We ran PET-OMat-S (machine-learned potential) on orthorhombic Zr2AlSiGe [Imm2, no. 44] and found that its unit cell volume (Z = 2) is 178.8 Å³. When BeHg3S4 [P-43m] is calculated with DFT-PBEsol, the volume of the unit cell is 177.1 Å³ and the number of formula units Z is 1. When monoclinic CO2 [C2/m, no. 12] is calculated with DFT-PBEsol, the unit cell volume (72 atoms) is 732.2 Å³ and the volume per atom is 10.17 Å³. We ran r2SCAN+rVV10 on tetragonal La2AgSb4 [P-4m2, no. 115] and found that its volume of the unit cell is 202.3 Å³ and its number of atoms in the cell is 7. We ran PET-MAD-S 1.6 (machine-learned potential) on tetragonal La2Pt2Pd2P3 [I-4m2, no. 119] and found that its volume of the conventional unit cell (Z = 2) is 340.4 Å³. When Sc2ZrNiCu2AlGa2 [Amm2] is calculated with DFT (r2SCAN), the unit cell volume (Z = 2) is 288.9 Å³ and the volume per atom is 16.05 Å³. We ran DFT (r2SCAN) on tetragonal Cs3CdBr5 [I4/mcm, no. 140] and found that its cell volume is 1481 Å³ and its number of formula units Z is 4. We ran SevenNet-0 (machine-learned potential) on Ni4Zn3Al [I4/mmm] and found that its unit cell volume (16 atoms) is 193.2 Å³ and its volume per atom is 12.08 Å³. When monoclinic LaHfSbO6 [P2_1/c, no. 14] is calculated with r2SCAN+rVV10, the conventional cell volume is 479.2 Å³ and the number of formula units Z is 4. When CdGeO3 perovskite [Pnma, no. 62] is calculated with MACE-MPA-0 (machine-learned potential), the unit-cell volume is 215.0 Å³ and the number of formula units Z is 4. We ran DFT-PBEsol on monoclinic RuCoSi2 [P2_1, no. 4] and found that its unit cell volume is 94.98 Å³ and its number of formula units Z is 2. When orthorhombic Na3NbSe4 [Fdd2, no. 43] is calculated with r2SCAN+rVV10, the volume of the conventional unit cell (256 atoms) is 6761 Å³. We ran DFT (r2SCAN) on triclinic FeO [P-1, no. 2] and found that its unit cell volume is 77.04 Å³, its number of formula units Z is 4 and its volume per atom is 9.630 Å³. We ran DFT (r2SCAN) on monoclinic Rb3Na2Y5O10 [C2/m, no. 12] and found that its unit-cell volume (40 atoms) is 644.4 Å³ and its volume per atom is 16.11 Å³. When rhombohedral LaAlO3 is calculated with vdW-DF2, the unit-cell volume (hexagonal axes) is 350.4 Å³ and the number of formula units Z is 6. When tetragonal CoPt3 [I4/mmm, no. 139] is calculated with MACE-MPA-0 (machine-learned potential), the unit cell volume is 117.6 Å³, the number of atoms in the cell is 8 and the volume per atom is 14.71 Å³. We ran DFT-PBEsol on cubic MgZnC [P-43m, no. 215] and found that its unit-cell volume is 144.6 Å³, its number of formula units Z is 4 and its volume per atom is 12.05 Å³. When rhombohedral NaEuS2 [R-3m, no. 166] is calculated with hybrid DFT (HSE06), the conventional cell volume (hexagonal axes, Z = 3) is 283.6 Å³. When monoclinic SrGa2UBr8 [P2/m, no. 10] is calculated with r2SCAN+U, the volume of the unit cell is 448.2 Å³ and the number of atoms in the cell is 12. We ran DFT-PBEsol on hexagonal YPt2Sn [P6_3/mmc, no. 194] and found that its volume of the conventional unit cell is 157.8 Å³ and its number of atoms in the cell is 8. When rhombohedral PtTe [R-3m, no. 166] is calculated with vdW-DF-cx, the cell volume V (hexagonal axes, Z = 6) is 286.4 Å³ and the volume per atom is 23.87 Å³. When orthorhombic V2NiAl2B2 [Cmmm, no. 65] is calculated with SevenNet-l3i5 (machine-learned potential), the volume of the unit cell (14 atoms) is 151.1 Å³. When tetragonal YRh4B4 [P4_2/nmc, no. 137] is calculated with DFT (r2SCAN), the conventional cell volume is 209.0 Å³ and the number of formula units Z is 2. When triclinic Ni5V2O8F4 [P-1, no. 2] is calculated with DFT (r2SCAN), the cell volume V is 209.4 Å³ and the number of formula units Z is 1.